DFT results

r²SCAN run on LaMg4Pt (space group Pmma) finished: distance to the convex hull = 20 meV per atom, cohesive energy = 3.24 eV per atom, total DOS at the Fermi energy = 0.69 per eV per atom, band-structure Sommerfeld coefficient γ_band = 9.78 mJ/(mol K²), ρ = 5.05 g/cc, energy of formation including the spin-orbit interaction = -0.483 eV per atom
PBEsol+DMFT run on Ba2CoAuN (space group P4/mmm), at 3 GPa finished: electronic specific heat coefficient = 15.210 mJ/(mol K²)
r²SCAN run on Th2Ge (space group I4/mcm) finished: distance to the convex hull = 0.0 meV per atom, cohesive energy = 5.89 eV per atom, total DOS at the Fermi energy = 0.60 per eV per atom, band-structure Sommerfeld coefficient γ_band = 4.20 mJ/(mol K²), ρ = 10.62 g/cc, energy of formation including the spin-orbit interaction = -0.644 eV per atom
PBEsol+DMFT run on LiMgLa2Ru2Si4 (space group C222) finished: electronic specific heat coefficient = 18.63 mJ/(mol K²)
PBEsol+DMFT run on Nb4O5 (space group P42/nmc), biaxially strained by +1.2% in the (100) plane finished: electronic specific heat coefficient = 5.355 mJ/(mol K²)
r²SCAN run on La2CeNpN4 (space group P2/m) finished: distance to the convex hull = 0.0 meV per atom, cohesive energy = 6.02 eV per atom, total DOS at the Fermi energy = 0.48 per eV per atom, band-structure Sommerfeld coefficient γ_band = 9.04 mJ/(mol K²), ρ = 8.72 g/cc, energy of formation including the spin-orbit interaction = -1.601 eV per atom
PBEsol+DMFT run on V6AlGe (space group Pm-3) finished: electronic specific heat coefficient = 62.696 mJ/(mol K²)
r²SCAN run on Ta2CrB6 (space group P6/mmm) finished: distance to the convex hull = 35 meV per atom, cohesive energy = 6.88 eV per atom, total DOS at the Fermi energy = 0.20 per eV per atom, band-structure Sommerfeld coefficient γ_band = 4.23 mJ/(mol K²), ρ = 10.09 g/cc, energy of formation including the spin-orbit interaction = -0.597 eV per atom